Simulation summary

- Sr4Se3Te [I4/mmm]: r2SCAN unit cell volume (16 atoms) 523.7 Å³
- TiIrSi [Pnma]: SevenNet-l3i5 (machine-learned potential) unit-cell volume (Z = 4) 176.3 Å³, volume per atom 14.69 Å³
- PtZnGa [P-62m]: PBEsol cell volume 135.3 Å³, number of atoms in the cell 9
- RbBrF6 [R-3m]: PBEsol unit cell volume (hexagonal axes, 24 atoms) 399.3 Å³